With r2SCAN, we obtain for Pd9CuSn2 (P4/mmm) a Pd-4d N(EF) per eV per Pd atom of 0.81, a Cu-3d N(EF) per eV per Cu atom of 0.40, a Sn-5s N(EF) per eV per Sn atom of 0.15 and a Sn-5p N(EF) per eV per Sn atom of 0.27.

Calculations on Y5Sb4 (P63/mcm) with r2SCAN+rVV10 yield an Y-4d N(EF) per eV per Y atom of 1.08, a Sb-5s N(EF) per eV per Sb atom of 0.010 and a Sb-5p N(EF) per eV per Sb atom of 0.13.

With r2SCAN, we obtain for Li2MgPb (Fm-3m) a Pb-6s N(EF) per eV per Pb atom of 0.022 and a Pb-6p N(EF) per eV per Pb atom of 0.55.

With r2SCAN+U+rVV10, we obtain for RbCaMn2I8 (P-3) a Ca-3d N(EF) per eV per Ca atom of 0.063, a Mn-3d N(EF) per eV per Mn atom of 0.24 and an I-5p N(EF) per eV per I atom of 0.86.

Calculations on distrontium silicide (P63/mmc) with r2SCAN yield a Sr-4d N(EF) per eV per Sr atom of 0.047 and a Si-3p N(EF) per eV per Si atom of 0.018.

Calculations on Pd7SnAs2 (I4/mmm) with r2SCAN yield a Pd-4d N(EF) per eV per Pd atom of 0.42, a Sn-5s N(EF) per eV per Sn atom of 0.076, a Sn-5p N(EF) per eV per Sn atom of 0.46, an As-4s N(EF) per eV per As atom of 0.054 and an As-4p N(EF) per eV per As atom of 0.60.

Calculations on La4As3F (Cmmm) with r2SCAN+rVV10 yield a La-5d N(EF) per eV per La atom of 0.64, a La-4f N(EF) per eV per La atom of 0.086, an As-4s N(EF) per eV per As atom of 0.002, an As-4p N(EF) per eV per As atom of 0.069 and a F-2p N(EF) per eV per F atom of 0.037.

With r2SCAN, we obtain for Co2RhAl8 (Immm) a Co-3d N(EF) per eV per Co atom of 0.38, a Rh-4d N(EF) per eV per Rh atom of 0.16 and an Al-3p N(EF) per eV per Al atom of 0.13.

Calculations on Ca2SbSe (C2/m) with r2SCAN+rVV10 yield a Ca-3d N(EF) per eV per Ca atom of 0.12, a Sb-5s N(EF) per eV per Sb atom of 0.006, a Sb-5p N(EF) per eV per Sb atom of 0.87 and a Se-4p N(EF) per eV per Se atom of 0.009.

Calculations on NbPtAuZn (P4mm) with r2SCAN yield a Nb-4d N(EF) per eV per Nb atom of 1.14, a Pt-5d N(EF) per eV per Pt atom of 0.23, an Au-5d N(EF) per eV per Au atom of 0.13 and a Zn-3d N(EF) per eV per Zn atom of 0.006.

With r2SCAN, we obtain for Ta2Nb5Au (I4/mmm) a Ta-5d N(EF) per eV per Ta atom of 0.72, a Nb-4d N(EF) per eV per Nb atom of 0.78 and an Au-5d N(EF) per eV per Au atom of 0.18.

With r2SCAN, we obtain for Sm2Pd2In (P4/mbm) a Sm-5d N(EF) per eV per Sm atom of 0.68, a Pd-4d N(EF) per eV per Pd atom of 0.13, an In-5s N(EF) per eV per In atom of 0.037 and an In-5p N(EF) per eV per In atom of 0.63.